Calculated properties

We ran r2SCAN+rVV10 on CaYCuTe3 (P2_1/m, #11) and found that its bulk modulus is 42 GPa. We ran r²SCAN on a (001)-oriented RbC2N7O6 surface (P-1, #2) (terminated by O over N) and found that its outer atoms move out from slab middle (O) is -0.01 Å.